galena (lead sulphide), +3.6% biaxial strain in the (001) plane, other dimensions held by GGA-PBEsol -> strain energy 29.49 meV atom⁻¹, average of the two in-plane principal stresses (tension taken as positive) 4.662 GPa
zinc metaborate (space group I4̄, #82) by r²SCAN -> magnetization M 0.00 μB/atom